At the r²SCAN+rVV10 level, Sn2AsTe in R-3m shows a conventional cell volume (hexagonal axes) of 690.7 Å³ and a number of atoms in the cell of 24.
According to r2SCAN, BaMgSn2O6 in P4/mmm has a volume of the unit cell of 133.7 Å³ and a number of atoms in the cell of 10.
At the r2SCAN level, Al3Ni4Ge in Im-3m shows a volume of the conventional unit cell of 188.6 Å³ and a number of formula units Z of 2.
At the PBE level, AlBiLuScO6 in R3 shows a volume of the conventional unit cell (hexagonal axes) of 374.6 Å³ and a number of atoms in the cell of 30.